First-principles data

We ran r²SCAN on Mn4AuGaC2 [P-6m2] and found that its interband contribution to ε2 at 3 eV is 14 and its interband contribution to ε2 at 5 eV is 11.